TiNbCN (P3m1, no. 156) | DFT-PBE | unit cell volume (Z = 1): 43.21 Å³